First-principles data

When Ag substituting for Sn in Pb2SnSSe2 [P-3m1] (1 in 4) is calculated with BEEF-vdW, the computed E_gap (HOMO-LUMO) is 0.000 eV.
When a neutral bismuth antisite on the gallium site in ZnGaBi [F-43m] (24-atom cell) is calculated with LDA (VWN), the computed E_gap (HOMO-LUMO) is 0.000 eV.
We ran r2SCAN+D3(BJ)-ATM on a zinc substitutional on gallium (site 2 of 2) in In2Ga2P3Sb [P1] (1 in 8) and found that its computed E_gap (HOMO-LUMO) is 0.000 eV.
When neutral interstitial polonium in Pb2Bi2S3Po2 [P-3m1] (36-atom cell) is calculated with DFT (LDA), the computed E_gap (HOMO-LUMO) is 0.000 eV.
We ran hybrid DFT (HSE06) on a neutral Br vacancy (4-fold site) in a sheet of Y2OBr2 (20-atom cell) and found that its computed E_gap (HOMO-LUMO) is 0.000 eV.
When an yttrium substitutional on calcium in cubic calcium metasilicate perovskite (25% Y) is calculated with DD-RSH-CAM, the computed E_gap (HOMO-LUMO) is 0.000 eV.
We ran r2SCAN+rVV10 on a platinum substitutional on palladium in atokite (Pd3Sn) (1 in 24) and found that its computed E_gap (HOMO-LUMO) is 0.000 eV.
We ran optB88-vdW on a neutral silicon vacancy (site 3 of 7) in SnSi13 [I-4m2] (28-atom cell) and found that its computed E_gap (HOMO-LUMO) is 0.000 eV.